First-principles data

Calculations on ZrTa5C5 (C2/m) with r²SCAN yield a B0 of 286 GPa.
With r²SCAN+rVV10, we obtain for Al (111) on top of β-YF3-structured YF3 (111) (remark: this method failed a lab check: a work of adhesion's change between two substrates) an interface separation energy of 0.500 J/m2, a work of adhesion (capped at twice the metal surface energy) of 0.505 J/m2 and a contact angle of 121 °.
With r²SCAN+rVV10, we obtain for non-crystalline Nb0.5La0.27Hf0.23Ox (remark: a learned potential made the glass) a density (d) of 5.962 g/cm^3, a Young's modulus E of 88.0 GPa, an average cation coordination number of 6.31, an average bond length of 2.173 Å and a ΔEf of -3.31 eV per atom.
With HSE, we obtain for LuCr4Am3O12 (Pm) a largest absolute integrated magnetization in any Am atomic sphere of 5.41 μB and a largest absolute integrated magnetization in any Cr atomic sphere of 2.42 μB.
Calculations on substitutional Eu on the Sc site in ScWN3 (R3c) with r²SCAN with HSE06 band edges (remark: further charges may be stable) yield an E(0/-1) - E_VBM of 1.82 eV and an E_CBM - E(0/-1) of 0.62 eV.
With r²SCAN, we obtain for the 121Sb Mössbauer spectrum of V12AlSb3 (Pmmm) a mean isomer shift δ with respect to InSb of 3.46 mm/s.
Calculations on Pu2SeF4 (R-3m) with r²SCAN yield a Pu atomic magnetic moment μ(Pu) of 4.46 μB and a Se atomic magnetic moment μ(Se) of -0.05 μB.
With r²SCAN, we obtain for Y2Cu2Ga (Immm) an electronic DOS in a window of about ±0.2 eV centered on the Fermi energy of 0.757 states/eV per atom.